Computed values

FeTa2S6 (Cm) was studied in r²SCAN+rVV10, where its √⟨u_a²⟩ of Fe at 298 K equals 0.067 Å, its √⟨u_b²⟩ of Fe at 298 K equals 0.069 Å, its square root of the c-axis mean-square displacement (MSD) of Fe at 298 K equals 0.085 Å, its √⟨u_a²⟩ of Ta at 298 K equals 0.064 Å, its √⟨u_b²⟩ of Ta at 298 K equals 0.065 Å and its square root of the c-axis mean-square displacement (MSD) of Ta at 298 K equals 0.093 Å.

Sr2IrPtAl4 (Amm2) was studied in r2SCAN, where its Re εr at 633 nm wavelength equals -5.9 and its ε2 at 633 nm equals 8.7.

Within PBEsol, TiWCu (P4/nmm) is found to have a lowest optical phonon frequency at Γ (imaginary shown as negative) of 110.8 cm^-1, a ρab (phonon-limited, 300 K) of 11.08 μΩ-cm, a phonon contribution to the c-axis resistivity at 300 K of 20.44 μΩ-cm, an EPC constant λ of 0.256 and a mean free path of electrons at 300 K of 9.868 nm.

Pb3SnS4 (R-3m) (under 2 GPa pressure) was studied in r2SCAN, where its dilatation ΔV/V equals -3.200 %.